Calculated properties

crystal	space group	method	ρ (I ∥ a) at 300 K [uOhm cm]	ρc(300 K) [uOhm cm]
InLuPt	P-62m	PBEsol + spin-orbit coupling	69	26
WCo3	P-6m2	PBEsol	22	140